| compound | symmetry | theory | remark | result |
|---|---|---|---|---|
| monoclinic Ag4Nb | C2/m | PBEsol | - | theoretical density 10.40 g/cm^3; mean nearest-neighbor separation 2.825 Å; a-axis lattice constant 8.958 Å; b-axis length 4.167 Å; cell parameter along the c axis 6.332 Å; cell angle beta (conventional cell) 134.9 ° |
| tetragonal Ba3O7PdSc2 | P4/mmm | r²SCAN | - | theoretical density 5.86 g/cm^3; energy above the lowest-energy combination of other phases 55 meV per atom; atomization energy per atom 5.83 eV atom⁻¹ |
| orthorhombic GeIrU | Pnma | r²SCAN | - | theoretical density 14.63 g/cm^3; energy above the lowest-energy combination of other phases -104 meV per atom; atomization energy per atom 6.25 eV atom⁻¹; total DOS at the Fermi energy 0.49 per eV per atom |
| melt-quenched amorphous (Zr0.53Hf0.47)O2 | - | r2SCAN+rVV10 | a learned potential made the glass | density (d) 7.356 g/cm^3; modulus of elasticity 135.187 GPa; average coordination number of the cations 6.456; mean bond length 2.120 Å; formation energy -3.686 eV atom⁻¹ |
| trigonal AuLi3Tl2 | P3m1 | r²SCAN | - | theoretical density 9.03 g/cm^3; energy above the lowest-energy combination of other phases 65 meV per atom; atomization energy per atom 2.34 eV atom⁻¹; total DOS at the Fermi energy 0.29 per eV per atom |
| Fe2VSi | Fm-3m | r²SCAN | - | theoretical density 7.10 g/cm^3; energy above the lowest-energy combination of other phases -20 meV per atom; atomization energy per atom 5.03 eV atom⁻¹; total DOS at the Fermi energy 0.36 per eV per atom |
| orthorhombic K2LiO9Sb3 | Pnn2 | r²SCAN | - | theoretical density 4.62 g/cm^3; energy above the lowest-energy combination of other phases 34 meV per atom; atomization energy per atom 4.18 eV atom⁻¹ |
| HfMnP | Pnma | r²SCAN | - | theoretical density 10.23 g/cm^3; energy above the lowest-energy combination of other phases -86 meV per atom; atomization energy per atom 5.37 eV atom⁻¹; total DOS at the Fermi energy 0.21 per eV per atom |
| Cs4Hg2AsSb | Amm2 | r²SCAN | - | theoretical density 5.082 g/cm^3; mean nearest-neighbor separation 3.216 Å; a-axis lattice constant 7.752 Å; b-axis length 11.46 Å; cell parameter along the c axis 8.313 Å; average distance from the Hg site to its 2 nearest neighbors 2.792 Å |
| melt-quenched amorphous SiBON (36.6 at.% Si, 4.5 at.% B, 16.5 at.% O and 42.4 at.% N) | - | r2SCAN+rVV10 | a learned potential made the glass | density (d) 2.905 g/cm^3; modulus of elasticity 207.550 GPa; average coordination number of the cations 3.928; mean bond length 1.697 Å; formation energy -1.489 eV atom⁻¹ |
| hexagonal Au2Mn2OS3 | P-6m2 | r²SCAN | - | theoretical density 7.24 g/cm^3; energy above the lowest-energy combination of other phases 127 meV per atom; atomization energy per atom 3.86 eV atom⁻¹; total DOS at the Fermi energy 0.28 per eV per atom |
| MnP-type GeNi | - | r²SCAN | - | theoretical density 8.20 g/cm^3; energy above the lowest-energy combination of other phases -38 meV per atom; atomization energy per atom 4.53 eV atom⁻¹; total DOS at the Fermi energy 0.29 per eV per atom |
| monoclinic B2Be2HLuO7 | C2 | r2SCAN+rVV10 | - | theoretical density 4.31 g/cm^3; atomization energy per atom 6.46 eV atom⁻¹ |
| amorphous Si39Sc29Al26Y6 oxide | - | a learned potential | - | mass per unit volume 3.012 g/cm^3; number density (ρN) 77.041 atoms/nm³; average coordination number of the cations 4.741 |
| tetragonal Ba5Ho8Mn4O21 | I4/m | r2SCAN+U | - | theoretical density 7.80 g/cm^3; energy above the lowest-energy combination of other phases -6 meV per atom |
| monoclinic GaInN6Y4 | C2/m | HSE06 | - | theoretical density 6.446 g/cm^3; mean nearest-neighbor separation 2.319 Å; a-axis lattice constant 5.873 Å; b-axis length 9.940 Å; cell parameter along the c axis 5.870 Å; cell angle beta (conventional cell) 110.2 ° |